r²SCAN run on TaMo₁₀ (space group C2/m) finished: theoretical band gap with SOC = 0.00 eV